Task: estimate the r2SCAN meta-GGA result for Ca4PdCu3 [Pmm2].
Answer: shear modulus μ 21.6 GPa, Young's modulus 55.5 GPa, negative ratio of transverse to axial strain 0.28, volumetric mass density 4.03 g/cc, bulk modulus B 42.8 GPa and universal anisotropy 0.23

Q: What does r2SCAN meta-GGA give for Y2PtS [Cmcm]?
A: The shear modulus μ is 45.6 GPa, the Young's modulus is 119 GPa, the negative ratio of transverse to axial strain is 0.30, the volumetric mass density is 7.64 g/cc, the bulk modulus B is 98.7 GPa and the universal anisotropy is 0.96.

Task: estimate the r2SCAN meta-GGA result for Mn<sub>2</sub>AlCr<sub>3</sub>S<sub>8</sub> [R-3m, rhombohedral].
Answer: shear modulus μ 38.5 GPa, Young's modulus 101 GPa, negative ratio of transverse to axial strain 0.31, volumetric mass density 3.53 g/cc, bulk modulus B 89.0 GPa and universal anisotropy 0.38

Task: estimate the r2SCAN meta-GGA result for Nb<sub>4</sub>Mo<sub>3</sub>Cr [P4/mmm, tetragonal].
Answer: shear modulus μ 70.1 GPa, Young's modulus 188 GPa, negative ratio of transverse to axial strain 0.34, volumetric mass density 9.07 g/cc, bulk modulus B 199 GPa and universal anisotropy 0.96

Q: What does r2SCAN meta-GGA give for Sr<sub>9</sub>In<sub>4</sub> [I4/m, tetragonal]?
A: The shear modulus μ is 7.6 GPa, the Young's modulus is 20.4 GPa, the negative ratio of transverse to axial strain is 0.34, the volumetric mass density is 3.97 g/cc, the bulk modulus B is 21.8 GPa and the universal anisotropy is 5.0.

Q: What does r2SCAN meta-GGA give for HfMnCo2 [Fm-3m]?
A: The shear modulus μ is 82.2 GPa, the Young's modulus is 212 GPa, the negative ratio of transverse to axial strain is 0.29, the volumetric mass density is 10.6 g/cc, the bulk modulus B is 167 GPa and the universal anisotropy is 0.35.

Q: What does r2SCAN meta-GGA give for ZnSc<sub>4</sub>N<sub>3</sub> [P6<sub>3</sub>/mmc, hexagonal]?
A: The shear modulus μ is 75 GPa and the Young's modulus is 191 GPa.

Q: What does r2SCAN meta-GGA give for VCo<sub>3</sub>Zn<sub>2</sub> [Cmmm, orthorhombic]?
A: The shear modulus μ is 93.1 GPa, the Young's modulus is 235 GPa, the negative ratio of transverse to axial strain is 0.26, the volumetric mass density is 8.49 g/cc, the bulk modulus B is 165 GPa and the universal anisotropy is 0.89.